First-principles data

When SnSSe (P-3m1) is calculated with PBE+D3(BJ), the unit cell volume (12 atoms) is 288.3 Å³.

When AgLiAl$_{2}$Te$_{4}$ (No. 82) is calculated with AM05, the unit cell volume is 486.8 Å³ and the number of formula units Z is 2.

When La$_{3}$Ga (No. 123) is calculated with LDA, the unit cell volume is 113.8 Å³ and the number of formula units Z is 1.

We ran MACE-MPA-0 (machine-learned potential) on c-ZrO$_{2}$ and found that its unit cell volume is 137.2 Å³, its number of formula units Z is 4 and its volume per atom is 11.44 Å³.

When Lu3ScO6 (R-3) is calculated with r2SCAN, the unit cell volume (hexagonal axes) is 802.2 Å³, the number of atoms in the cell is 60 and the volume per atom is 13.37 Å³.

When SrCaSb (No. 62) is calculated with r2SCAN+rVV10, the unit cell volume (12 atoms) is 402.7 Å³ and the volume per atom is 33.56 Å³.

We ran PBEsol on ScTaMgAs (Pmmn) and found that its unit cell volume (8 atoms) is 161.3 Å³.

When InSc$_{4}$Al$_{2}$N$_{7}$ (No. 107) is calculated with PET-MAD-S 1.6 (machine-learned potential), the unit cell volume is 300.4 Å³ and the number of formula units Z is 2.

We ran r2SCAN on Y5In3 (P63/mcm) and found that its unit cell volume (16 atoms) is 470.9 Å³.

We ran r2SCAN on BaPbGaTaO6 (F-43m) and found that its unit cell volume is 513.6 Å³ and its number of formula units Z is 4.

We ran MACE-MPA-0 (machine-learned potential) on CdHgSeTe (No. 156) and found that its unit cell volume is 270.2 Å³ and its number of formula units Z is 2.

We ran r2SCAN on WRhNi$_{2}$ (No. 123) and found that its unit cell volume is 50.17 Å³ and its number of formula units Z is 1.

We ran SevenNet-l3i5 (machine-learned potential) on AgPbAs (P42/mmc) and found that its unit cell volume (6 atoms) is 174.6 Å³.

We ran PBEsol on MgZnAl$_{4}$O$_{8}$ (No. 216) and found that its unit cell volume is 531.7 Å³ and its number of atoms in the cell is 56.

When BaPbAl4Se4Te4 (C222) is calculated with N12, the unit cell volume is 849.6 Å³ and the number of atoms in the cell is 28.

When Sc2Rh3Zn (P-3m1) is calculated with r2SCAN, the unit cell volume is 91.80 Å³ and the number of atoms in the cell is 6.

When InPS$_{4}$ (No. 82) is calculated with optB88-vdW, the unit cell volume (Z = 2) is 294.8 Å³.

We ran r2SCAN+U on Cu$_{2}$Mn(PO$_{4}$)$_{2}$ (No. 1) and found that its unit cell volume (Z = 1) is 144.4 Å³.

We ran PET-OMat-S+D3(BJ) (machine-learned potential) on HfSSe (No. 156) and found that its unit cell volume is 68.85 Å³ and its number of formula units Z is 1.

We ran r2SCAN on HfFe$_{6}$Si$_{6}$ (No. 71) and found that its unit cell volume (Z = 2) is 324.0 Å³.

When TaWRu$_{2}$ (No. 47) is calculated with PBE, the unit cell volume (Z = 1) is 62.08 Å³.

We ran r2SCAN on Ba$_{3}$AgIO$_{7}$ (No. 63) and found that its unit cell volume (48 atoms) is 788.6 Å³.

We ran r2SCAN on AlTi$_{2}$O$_{5}$ (No. 63) and found that its unit cell volume is 346.9 Å³, its number of formula units Z is 4 and its volume per atom is 10.84 Å³.

We ran vdW-DF2 on ε-TeI$_{4}$ and found that its unit cell volume is 3818 Å³ and its number of atoms in the cell is 80.